HSE06 predicts that a zinc–nitrogen defect pair (Zn$_{\mathrm{Ga}}$–N$_{\mathrm{O}}$) in beta-gallium sesquioxide (remark: the host may rearrange around N_O–Zn_Ga(+4)) has a metastable transition level (4+/5+) above E$_{v}$ of 0.14 eV and a metastable transition level (4+/5+) below E$_{c}$ of 4.05 eV.